Q: What does r²SCAN+rVV10 give for orthorhombic CuLa2CsSe4 (Cmcm, orthorhombic)?
A: The lattice thermal conductivity in its worst direction at 300 K by the Boltzmann equation in r2SCAN is 1.52 W/(m K), the share of the lattice thermal conductivity that is tunnelling between modes in r2SCAN with dispersion forces at 300 K is 8 %, the mean width of the phonons, as a share of their frequency, in r2SCAN with dispersion forces at 300 K is 2.4 %, the ratio of the best direction's lattice thermal conductivity to the worst's at 300 K by the Boltzmann equation in r2SCAN is 1.70, the free path beyond which half of the heat is carried at 300 K by the Boltzmann equation in r2SCAN is 30.8 nm and the mean lattice thermal conductivity with one isotope of each element at 300 K by the Boltzmann equation in r2SCAN is 1.96 W/(m K).

Q: What does r²SCAN+rVV10 give for V2O5 (C2/m) (temperature: 300)?
A: The lattice thermal conductivity in its worst direction at 300 K by the Boltzmann equation in r2SCAN is 0.86 W/(m K), the ratio of the lattice thermal conductivity in r2SCAN with dispersion forces at 300 K in the best direction to that in the worst is 8.3, the mean lattice thermal conductivity with one isotope of each element at 300 K by the Boltzmann equation in r2SCAN is 4.39 W/(m K), the share of the heat-carrying phonons' scattering that is by four-phonon collisions at 300 K by the Boltzmann equation in r2SCAN is 19 % and the free path beyond which half of the heat is carried at 300 K by the Boltzmann equation in r2SCAN is 13.9 nm.